* Pt [Fm-3m], at 5 GPa: PBEsol electron-phonon coupling parameter 0.516, mean free path of electrons at 300 K 6.287 nm [experiment: Pt (Fm-3m) at ambient pressure: electron–phonon coupling constant = 0.6 (empirical, from tunnelling, Tc and specific heat)]